Calculated properties

| formula | symmetry | method | result |
|---|---|---|---|
| half-Heusler MnIrSn | - | DFT-LDA | unit cell volume (12 atoms) 215.3 Å³ |
| Na3MoN3 | Pc | SCAN | unit cell volume 216.3 Å³; number of atoms in the cell 14; volume per atom 15.45 Å³ |
| LiZn3AsSe2 | Imm2 | hybrid DFT (HSE06) | volume of the conventional unit cell (14 atoms) 292.6 Å³ |
| BeHg4Se3Te2 | Imm2 | PET-OMAD-S (machine-learned potential) | volume of the conventional unit cell 565.7 Å³; number of atoms in the cell 20 |
| ScHfAuZn | P4mm | DFT (r2SCAN) | unit cell volume (4 atoms) 74.61 Å³ |
| TaNb2Au6In3 | Cmmm | BEEF-vdW | cell volume V 466.7 Å³; number of atoms in the cell 24 |
| MgHf2O5 | Cmcm | MACE-MPA-0 (machine-learned potential) | volume of the conventional unit cell 434.2 Å³; number of atoms in the cell 32 |
| In3P2As | I-4m2 | hybrid DFT (HSE06) | volume of the conventional unit cell (12 atoms) 318.7 Å³ |
| Zn3P2S8 | P-4n2 | SCAN | volume of the unit cell 551.5 Å³; number of atoms in the cell 26 |
| Ba2SiS4 | Ama2 | DFT (PBEsol) | unit cell volume (28 atoms) 767.2 Å³ |
| CaCuO2 | P4/mmm | CHGNet 0.3.0 (machine-learned potential) | unit cell volume 48.03 Å³; number of formula units Z 1; volume per atom 12.01 Å³ |
| ScMnNi3Cu3 | R3 | DFT (PBEsol) | unit cell volume (hexagonal axes) 297.8 Å³; number of atoms in the cell 24 |
| CoCuGeSi | Pmc21 | PET-OMat-S (machine-learned potential) | conventional cell volume (Z = 2) 107.1 Å³ |
| BaPbHf2O6 | Pmm2 | MACE-MPA-0 (machine-learned potential) | volume of the unit cell (Z = 1) 147.6 Å³ |
| YInO3 | Pnma | DFT (r2SCAN) | unit cell volume (Z = 4) 258.6 Å³ |
| LiBiO3 | R-3c | DFT (PBE) | volume of the conventional unit cell (hexagonal axes) 372.1 Å³; number of formula units Z 6; volume per atom 12.40 Å³ |
| LaCeOs2As2O2 | P4mm | DFT (r2SCAN) | cell volume (Z = 1) 141.8 Å³; volume per atom 17.73 Å³ |
| MnCuZnP2 | Pmmn | r²SCAN+rVV10 | cell volume (Z = 2) 163.5 Å³ |
| Sn2Se3 | P-3m1 | r²SCAN+rVV10 | unit-cell volume 130.7 Å³; number of atoms in the cell 5; volume per atom 26.13 Å³ |
| ZrNiSi2 | Pmn21 | DFT (PBE) | cell volume 115.9 Å³; number of formula units Z 2 |
| SrBe4CdAs4 | P-3m1 | hybrid DFT (HSE06) | unit cell volume 178.6 Å³; number of atoms in the cell 10 |
| KNb5O13 | Pbcm | DFT (r2SCAN) | cell volume V 1031 Å³; number of atoms in the cell 76; volume per atom 13.57 Å³ |
| SnPbGe10 | Cm | GFN1-xTB (tight binding) | unit cell volume 629.5 Å³; number of formula units Z 2; volume per atom 26.23 Å³ |
| CuPt-ordered GaAlAs2 | R3m | DFT (PBEsol) | unit cell volume (hexagonal axes) 276.0 Å³; number of formula units Z 3 |